First-principles data

Q: What does r2SCAN with HSE06 band edges give for S incorporated on the N sublattice (SN) in orthorhombic Si2(CN2)N2 (Aea2, #41) (Wyckoff position 8b (0.03, 0.09, 0.06), chemical potentials fixed by the host's decomposition products)?
A: The formation energy with Fermi level in mid gap is 2.45 eV.